DFT results

| compound | space group | system | theory | E_ads of COOH (RPBE) [eV] | E_ads of HCOO (RPBE) [eV] | RPBE adsorption energy difference (COOH minus HCOO) [eV] |
|---|---|---|---|---|---|---|
| Fe2Co2Al | R-3m | (01-15) surface | RPBE | -0.87 | -1.28 | 0.408 |